[HSE12s] Co6 Ga1 Sn4 Zn1 [P6/mmm, hexagonal] (remark: doubtful): cell volume (Z = 1) = 224.1 Å³, volume per atom = 18.68 Å³
[r²SCANh] Bi3Ge5BTeO18 [P1]: cell volume = 396.5 Å³, number of formula units Z = 1
[PBEsol] La1 N2 Zr1 [P4/mmm, tetragonal]: cell volume (4 atoms) = 59.30 Å³, volume per atom = 14.83 Å³
[r2SCAN] ordered In0.5Al0.5S [C2/c, monoclinic]: cell volume = 395.9 Å³, number of atoms in the cell = 16, volume per atom = 24.74 Å³
[r²SCAN+rVV10] Ag1 Cu1 Lu2 Te4 [P2/m, monoclinic]: cell volume = 447.2 Å³, number of formula units Z = 2
[PBEsol] Ag3 Sr1 [Pnma, orthorhombic]: cell volume (Z = 4) = 362.4 Å³, volume per atom = 22.65 Å³
[r²SCAN+D3(BJ)] S3 Se1 Te4 W4 [Cm, monoclinic]: cell volume = 544.6 Å³, number of formula units Z = 2
[PBEsol] Hg1 Ni1 Pt4 [P4/mmm, tetragonal]: cell volume = 89.96 Å³, number of atoms in the cell = 6